Computed values

| Compound | Symmetry | Method | Result |
|---|---|---|---|
| Sr15Ti16SnO48 | I4mm | r2SCAN meta-GGA | cell volume (160 atoms) 1923 Å³ |
| farringtonite (Mg3P2O8) | - | PBE+D3(BJ) | volume of the conventional unit cell (26 atoms) 320.4 Å³; volume per atom 12.32 Å³ |
| YbNi2P2 | I4/mmm | MACE-MPA-0 (machine-learned potential) | unit-cell volume (10 atoms) 140.0 Å³; volume per atom 14.00 Å³ |
| Ta5Pt | Cmmm | MACE-MPA-0 (machine-learned potential) | cell volume 211.7 Å³; number of formula units Z 2 |